DFT results

r²SCAN gives SrPdCuGa2 [P4/nmm, tetragonal] a magnitude of e²qQ/h at the Pd site of 34.7 MHz, a highest-frequency Pd NQR line of 10.4 MHz, an EFG tensor eigenvalue Vzz for Cu of -0.91 ×10²¹ V/m², a Cu-site field-gradient asymmetry parameter of 0.00, a magnitude of e²qQ/h at the Cu site of 4.85 MHz and a highest-frequency Cu NQR line of 2.43 MHz.
r²SCAN predicts that BaTiPdAs2 [I-4m2, tetragonal] has a magnitude of e²qQ/h at the Ti site of 19.5 MHz, a highest-frequency Ti NQR line of 4.19 MHz, an EFG tensor eigenvalue Vzz for As of 8.69 ×10²¹ V/m², an As-site field-gradient asymmetry parameter of 0.62, a magnitude of e²qQ/h at the As site of 65.4 MHz and a highest-frequency As NQR line of 34.7 MHz.
r²SCAN gives NbVMnNi9 [R3m, rhombohedral] a magnitude of e²qQ/h at the V site of 2.30 MHz, a highest-frequency V NQR line of 0.494 MHz, an EFG tensor eigenvalue Vzz for Mn of 0.12 ×10²¹ V/m², a Mn-site field-gradient asymmetry parameter of 0.00, a magnitude of e²qQ/h at the Mn site of 0.954 MHz and a highest-frequency Mn NQR line of 0.286 MHz.
r²SCAN gives CaLaAl3O7 [Cmm2, orthorhombic] a magnitude of e²qQ/h at the La site of 93.7 MHz and a highest-frequency La NQR line of 20.1 MHz.
r2SCAN+rVV10 gives C24H20Cl2CuN4O4 [P-1, triclinic] a magnitude of e²qQ/h at the Cl site of 4.64 MHz and a highest-frequency Cl NQR line of 2.68 MHz.
r²SCAN predicts that Nb3InB2 [P63/mmc, hexagonal] has a magnitude of e²qQ/h at the B site of 0.220 MHz and a highest-frequency B NQR line of 0.110 MHz.
r²SCAN predicts that Tb3Cu3Sb4 [I-43d, cubic] has a magnitude of e²qQ/h at the Sb site of 221 MHz and a highest-frequency Sb NQR line of 66.4 MHz.
r²SCAN predicts that La2Ni4InAl [P-3m1, trigonal] has a magnitude of e²qQ/h at the In site of 391 MHz, a highest-frequency In NQR line of 65.2 MHz, an EFG tensor eigenvalue Vzz for Al of 3.90 ×10²¹ V/m², an Al-site field-gradient asymmetry parameter of 0.00, a magnitude of e²qQ/h at the Al site of 13.8 MHz and a highest-frequency Al NQR line of 4.15 MHz.
r2SCAN+U predicts that CaNbWO6 [Pc, monoclinic] has a magnitude of e²qQ/h at the Nb site of 63.4 MHz, a highest-frequency Nb NQR line of 10.5 MHz, an EFG tensor eigenvalue Vzz for W of -11.5 ×10²¹ V/m² and a W-site field-gradient asymmetry parameter of 0.33.
r²SCAN gives TaO2 [I41/amd] a magnitude of e²qQ/h at the O site of 2.53 MHz and a highest-frequency O NQR line of 0.697 MHz.
r²SCAN predicts that Zn4In2Ga5 [C2/m, monoclinic] has a magnitude of e²qQ/h at the In site of 39.4 MHz and a highest-frequency In NQR line of 6.36 MHz.
r2SCAN+rVV10 predicts that Sr8PdCu2 [C2/m, monoclinic] has a magnitude of e²qQ/h at the Cu site of 14.5 MHz and a highest-frequency Cu NQR line of 8.37 MHz.
r2SCAN+U predicts that Ba3Hf2MoO9 [C2/m] has a magnitude of e²qQ/h at the Mo site of 5.46 MHz and a highest-frequency Mo NQR line of 1.64 MHz.
r2SCAN+rVV10 predicts that K2Tl3InI6 [C2/m] has a magnitude of e²qQ/h at the In site of 0.722 MHz and a highest-frequency In NQR line of 0.119 MHz.
r²SCAN predicts that La12Co6In [Im-3, cubic] has a magnitude of e²qQ/h at the Co site of 35.6 MHz, a highest-frequency Co NQR line of 7.63 MHz, an EFG tensor eigenvalue Vzz for In of -0.11 ×10²¹ V/m², an In-site field-gradient asymmetry parameter of 0.21, a magnitude of e²qQ/h at the In site of 2.07 MHz and a highest-frequency In NQR line of 0.343 MHz.
r²SCAN predicts that Au8Ge2Bi [C2/m] has a magnitude of e²qQ/h at the Bi site of 197 MHz and a highest-frequency Bi NQR line of 32.2 MHz.
r²SCAN gives ScHfNi2Ga4 [Amm2, orthorhombic] a magnitude of e²qQ/h at the Hf site of 919 MHz and a highest-frequency Hf NQR line of 194 MHz.
r²SCAN predicts that Ti2MoMn [P4/mmm, tetragonal] has a magnitude of e²qQ/h at the Mo site of 1.56 MHz, a highest-frequency Mo NQR line of 0.468 MHz, an EFG tensor eigenvalue Vzz for Mn of -1.73 ×10²¹ V/m², a Mn-site field-gradient asymmetry parameter of 0.00, a magnitude of e²qQ/h at the Mn site of 13.8 MHz and a highest-frequency Mn NQR line of 4.14 MHz.
r2SCAN+rVV10 predicts that BaMgSnSb2 [Cmc21] has a magnitude of e²qQ/h at the Mg site of 2.76 MHz, a highest-frequency Mg NQR line of 0.813 MHz, an EFG tensor eigenvalue Vzz for Sn of -8.43 ×10²¹ V/m² and a Sn-site field-gradient asymmetry parameter of 0.15.
r²SCAN gives Sr2LaIr9 [R-3m] a magnitude of e²qQ/h at the La site of 65.1 MHz and a highest-frequency La NQR line of 13.9 MHz.
r²SCAN predicts that Li4InTaO6 [C2, monoclinic] has a magnitude of e²qQ/h at the Ta site of 273 MHz and a highest-frequency Ta NQR line of 58.4 MHz.
r²SCAN predicts that Hf2Fe2CoRhAl2 [P-4m2] has a magnitude of e²qQ/h at the Al site of 0.650 MHz and a highest-frequency Al NQR line of 0.172 MHz.
r²SCAN gives V2MoFe [P4/mmm, tetragonal] a magnitude of e²qQ/h at the Mo site of 2.41 MHz, a highest-frequency Mo NQR line of 0.723 MHz, an EFG tensor eigenvalue Vzz for Fe of -2.81 ×10²¹ V/m² and a Fe-site field-gradient asymmetry parameter of 0.00.
r²SCAN predicts that Sc3IrIn3Si2 [P-62m, hexagonal] has a magnitude of e²qQ/h at the In site of 244 MHz, a highest-frequency In NQR line of 39.9 MHz and a Si-site field-gradient asymmetry parameter of 0.00.